DFT results

| Compound | Space group | Method | Result |
|---|---|---|---|
| Au1 K2 Sb1 | #63 | r2SCAN+rVV10 | mean net atomic charge of K from Bader analysis 0.76 e; mean net atomic charge of Au from Bader analysis -0.70 e; mean net atomic charge of Sb from Bader analysis -0.81 e |
| ZnCl2·3H2O | #2 | r2SCAN+rVV10 | mean net atomic charge of Zn from Bader analysis 1.32 e; mean net atomic charge of O from Bader analysis -1.22 e; mean net atomic charge of H from Bader analysis 0.62 e; mean net atomic charge of Cl from Bader analysis -0.68 e |